First-principles data

crystal	space group	theory	result
Ti₃SrBa₂O₉	P3m1	GGA-PBE	volume of the conventional unit cell (Z = 1) 196.1 Å³
ZnCeSbO	P4/nmm	LDA	volume of the conventional unit cell 152.6 Å³; number of formula units Z 2; volume per atom 19.08 Å³